compound	space group	system	experiment	functional	remark	result
W₂Zr₂O₇	Fd3̄m	-	-	r²SCAN+U	-	mass density 8.64 g/cm^3; ΔE vs. competing phases 169 meV per atom
Nb₂SnTlS₄	P6̄m2	-	-	r²SCAN+rVV10	-	mass density 6.43 g/cm^3; ΔE vs. competing phases 7 meV per atom; cohesive energy 5.00 eV per atom; electronic DOS g(E_F) 0.23 per eV per atom
amorphous indium germanium oxide (Ge/(In+Ge) = 0.24)	-	-	-	r²SCAN+rVV10	a learned potential made the glass	ρ 6.344 g/cm^3; elastic modulus 99.850 GPa; average coordination number of the cations 5.416; bond length (mean) 2.088 Å; formation energy relative to the pure elements -1.786 eV per atom
amorphous La59Ti41 oxide	-	-	-	r²SCAN+rVV10	a learned potential made the glass	ρ 5.52 g/cm^3
amorphous As16Sb16S53Se15	-	-	-	r²SCAN+rVV10	-	ρ 3.664 g/cm^3; bond length (mean) 2.388 Å
InAl₃ZnCdO₈	Cm	-	-	HSE06	-	mass density 5.482 g/cm^3; average distance from each atom to its closest neighbor 1.897 Å; unit cell dimension a 10.34 Å; unit-cell parameter b 5.932 Å; unit cell dimension c 6.019 Å; conventional unit cell angle β 124.6 °
InTlRbCsO₄	P2/m	-	-	r²SCAN	-	mass density 7.392 g/cm^3; average distance from each atom to its closest neighbor 2.422 Å; unit cell dimension a 5.967 Å; unit-cell parameter b 3.450 Å; unit cell dimension c 6.853 Å; conventional unit cell angle β 106.7 °
Ti₂Bi₅O₁₂	C2/m	-	-	r²SCAN	-	mass density 8.28 g/cm^3; ΔE vs. competing phases 62 meV per atom; cohesive energy 4.76 eV per atom; electronic DOS g(E_F) 0.10 per eV per atom
WSeS	P6̄	-	-	r²SCAN+rVV10	-	mass density 8.09 g/cm^3; ΔE vs. competing phases 27 meV per atom; cohesive energy 5.44 eV per atom
K₃Ba₇₀B₂₄O₇₂P₂₃	P3̄m1	-	-	r²SCAN	-	mass density 4.53 g/cm^3; ΔE vs. competing phases 19 meV per atom; cohesive energy 5.46 eV per atom
amorphous hafnium yttrium titanium oxide (Y/(Hf+Y+Ti) = 0.15, Ti/(Hf+Y+Ti) = 0.11)	-	-	-	r²SCAN+rVV10	a learned potential made the glass	ρ 8.38 g/cm^3
ZnHgMg₂S₄	P3m1	-	-	HSE06	-	mass density 4.034 g/cm^3; average distance from each atom to its closest neighbor 2.430 Å; unit cell dimension a 4.008 Å; unit cell dimension c 13.10 Å; ⟨d_NN⟩ (Mg site, 4-fold coordination) 2.448 Å
FeZr₅Sb₃	P6₃/mcm	-	-	r²SCAN	-	mass density 7.76 g/cm^3; ΔE vs. competing phases 19 meV per atom; cohesive energy 5.22 eV per atom; electronic DOS g(E_F) 0.56 per eV per atom
Ga₂Ir₅Sr₂	R3̄m	-	-	r²SCAN	-	mass density 13.01 g/cm^3; ΔE vs. competing phases 6 meV per atom; cohesive energy 5.48 eV per atom; electronic DOS g(E_F) 0.49 per eV per atom
Y3NbO7	P1	-	-	r²SCAN	-	mass density 5.44 g/cm^3; ΔE vs. competing phases 25 meV per atom; cohesive energy 7.14 eV per atom
cubic antiperovskite Mg₃PN	-	-	-	r²SCAN	-	mass density 2.74 g/cm^3; cohesive energy 3.54 eV per atom
amorphous silicon aluminum yttrium oxide (Al/(Si+Al+Y) = 0.18, Y/(Si+Al+Y) = 0.08)	-	-	-	r²SCAN+rVV10	a learned potential made the glass	ρ 2.523 g/cm^3; elastic modulus 68.476 GPa; average coordination number of the cations 4.148; bond length (mean) 1.721 Å; formation energy relative to the pure elements -3.060 eV per atom
Pd₄Ni₂Te	P4/mmm	-	-	r²SCAN	-	mass density 9.99 g/cm^3; cohesive energy 4.06 eV per atom; electronic DOS g(E_F) 0.48 per eV per atom
ScAgSe₂	P3̄m1	-	ScAgSe2 (orthorhombic, AgErSe2 type, P212121): density = 5.33 g/cm³ (X-ray density)	r²SCAN	-	mass density 5.92 g/cm^3; ΔE vs. competing phases 0 meV per atom; cohesive energy 4.27 eV per atom
Y2S3	P63/m	-	Y2S3 (P21/m): cohesive energy = 5.91 eV per atom (heats of formation); Y2S3 (monoclinic, P21/m): density = 3.91 g/cm³	r²SCAN	-	mass density 3.06 g/cm^3; ΔE vs. competing phases 87 meV per atom; cohesive energy 5.74 eV per atom
La₆Te₄SO	C2/m	-	-	r²SCAN	-	mass density 6.538 g/cm^3; average distance from each atom to its closest neighbor 2.982 Å; unit cell dimension a 23.49 Å; unit-cell parameter b 4.267 Å; unit cell dimension c 7.424 Å; conventional unit cell angle β 108.2 °
Be2GeTe3	R3m	-	-	r²SCAN+rVV10	-	mass density 5.43 g/cm^3; ΔE vs. competing phases 48 meV per atom; cohesive energy 3.51 eV per atom
Ir₈Ta₉Si₈	F4̄3m	no spin	-	r²SCAN	-	mass density 13.23 g/cm^3; cohesive energy 7.29 eV per atom; electronic DOS g(E_F) 0.368 per eV per atom
AlGa₃Ti₂	Cmmm	-	-	r²SCAN	-	mass density 5.96 g/cm^3; ΔE vs. competing phases 5 meV per atom; cohesive energy 4.06 eV per atom; electronic DOS g(E_F) 0.36 per eV per atom